DFT-r2SCAN run on MgTiNb (Cmme) finished: zz component of the Mg electric-field-gradient tensor in its principal axis system = -0.60 ×10²¹ V/m², EFG asymmetry parameter η at the Mg site = 0.70, Mg quadrupolar coupling constant CQ (absolute value) = 2.89 MHz, max. NQR freq. (Mg) = 0.803 MHz, zz component of the Ti electric-field-gradient tensor in its principal axis system = -1.71 ×10²¹ V/m², EFG asymmetry parameter η at the Ti site = 0.90
r²SCAN+rVV10 run on tetragonal Sr₂La₄Bi₃N₂ (strontium lanthanum bismuth nitride) (I4/mmm) finished: zz component of the Sr electric-field-gradient tensor in its principal axis system = -7.35 ×10²¹ V/m², EFG asymmetry parameter η at the Sr site = 0.00, Sr quadrupolar coupling constant CQ (absolute value) = 54.2 MHz, max. NQR freq. (Sr) = 9.03 MHz, zz component of the La electric-field-gradient tensor in its principal axis system = -26.5 ×10²¹ V/m², EFG asymmetry parameter η at the La site = 0.37
DFT-r2SCAN run on orthorhombic SrCaNi₂In₄ intermetallic (Amm2) finished: zz component of the Sr electric-field-gradient tensor in its principal axis system = 4.21 ×10²¹ V/m², EFG asymmetry parameter η at the Sr site = 0.47, Sr quadrupolar coupling constant CQ (absolute value) = 31.0 MHz, max. NQR freq. (Sr) = 5.08 MHz, zz component of the Ca electric-field-gradient tensor in its principal axis system = 2.35 ×10²¹ V/m², EFG asymmetry parameter η at the Ca site = 0.90
DFT-r2SCAN run on tetragonal NiPd₄Al₅ intermetallic (P4/mmm) finished: zz component of the Ni electric-field-gradient tensor in its principal axis system = -0.63 ×10²¹ V/m², EFG asymmetry parameter η at the Ni site = 0.00, Ni quadrupolar coupling constant CQ (absolute value) = 2.45 MHz, max. NQR freq. (Ni) = 1.23 MHz
DFT-r2SCAN run on monoclinic Sr₈In₂Sn intermetallic (C2/m) finished: zz component of the In electric-field-gradient tensor in its principal axis system = -8.13 ×10²¹ V/m², EFG asymmetry parameter η at the In site = 0.67, In quadrupolar coupling constant CQ (absolute value) = 152 MHz, max. NQR freq. (In) = 24.4 MHz, zz component of the Sn electric-field-gradient tensor in its principal axis system = 6.52 ×10²¹ V/m², EFG asymmetry parameter η at the Sn site = 0.79
r²SCAN+U+rVV10 run on trigonal Cs₂PbMnBr₆ (cesium lead manganese bromide) (P3̄m1) finished: zz component of the Cs electric-field-gradient tensor in its principal axis system = 3.49 ×10²¹ V/m², EFG asymmetry parameter η at the Cs site = 0.00, Cs quadrupolar coupling constant CQ (absolute value) = 0.289 MHz, max. NQR freq. (Cs) = 0.062 MHz, zz component of the Pb electric-field-gradient tensor in its principal axis system = -8.04 ×10²¹ V/m², EFG asymmetry parameter η at the Pb site = 0.00
DFT-r2SCAN run on monoclinic BaAu₂Ga₃ intermetallic (C2/m) finished: zz component of the Ba electric-field-gradient tensor in its principal axis system = 3.37 ×10²¹ V/m², EFG asymmetry parameter η at the Ba site = 0.02, Ba quadrupolar coupling constant CQ (absolute value) = 19.2 MHz, max. NQR freq. (Ba) = 9.62 MHz
DFT-r2SCAN run on cubic Sr₂TiIrO₆ (strontium titanium iridium oxide) (Fm3̄m) finished: zz component of the Sr electric-field-gradient tensor in its principal axis system = 0.00 ×10²¹ V/m², zz component of the Ti electric-field-gradient tensor in its principal axis system = 0.00 ×10²¹ V/m², zz component of the Ir electric-field-gradient tensor in its principal axis system = 0.00 ×10²¹ V/m², zz component of the O electric-field-gradient tensor in its principal axis system = 8.07 ×10²¹ V/m², EFG asymmetry parameter η at the O site = 0.00, O quadrupolar coupling constant CQ (absolute value) = 5.00 MHz